DFT results

SrAu₂GeSe₄ [I222, No. 23], p-type conduction by r²SCAN with spin–orbit coupling (remark: The undoped crystal's own electrons and holes change the coefficient by 10 μV/K or more up to 10¹⁸ per cm³ at 900 K, and the second set's often at heavier doping and lower temperature too. Those values hang on the gap, and on giving electrons and holes the same relaxation time. r2SCAN usually makes a gap too narrow. HSE06 gives these bands a gap of 1.11 eV) → (S²σ/τ)_max at T = 300 K 4.0 ×10¹⁰ W/(m K² s), (S²σ/τ)_max at T = 600 K 10 ×10¹⁰ W/(m K² s), (S²σ/τ)_max at T = 900 K 16 ×10¹⁰ W/(m K² s)
Mg3CdTe4 [P-4m2], electrons by r²SCAN with spin–orbit coupling → (S²σ/τ)_max at T = 300 K 1.7 ×10¹⁰ W/(m K² s), (S²σ/τ)_max at T = 600 K 8.3 ×10¹⁰ W/(m K² s), (S²σ/τ)_max at T = 900 K 24 ×10¹⁰ W/(m K² s)